Computed values

Within r2SCAN+SOC, FeAs4 (C2/m) (remark: The undoped crystal's own electrons and holes change the coefficient by 10 μV/K or more up to 10¹⁸ per cm³ at 300 K, up to 10¹⁹ at 600 K and up to 10²⁰ at 900 K, and the second set's often at heavier doping and lower temperature too. Those values hang on the gap, and on giving electrons and holes the same relaxation time. r2SCAN usually makes a gap too narrow. HSE06 gives these bands a gap of 0.66 eV) is found to have a σ/τ (undoped, best-conducting axis, 300 K) of 0.060 ×10¹⁸ per Ω m s, a σ/τ (undoped, best-conducting axis, 600 K) of 1.3 ×10¹⁸ per Ω m s, a σ/τ (undoped, best-conducting axis, 900 K) of 4.8 ×10¹⁸ per Ω m s, a σ/τ (no doping, second principal direction, T = 300 K) of 0.023 ×10¹⁸ per Ω m s, a σ/τ (no doping, second principal direction, T = 600 K) of 0.50 ×10¹⁸ per Ω m s and a σ/τ (no doping, second principal direction, T = 900 K) of 2.1 ×10¹⁸ per Ω m s.
Within r2SCAN+D4, Sb4As2Te3 (P-3m1) is found to have a density of 6.50 g/cm^3, a decomposition energy ΔEd (compound minus competing phases) of 43 meV per atom and a density of states at the Fermi level of 0.02 per eV per atom.